First-principles data

According to r2SCAN+D3(BJ), C6H9TlF3NO (space group P2_1/c, no. 14) has a mean distance from the Tl site to its 4 nearest neighbours of 2.146 Å.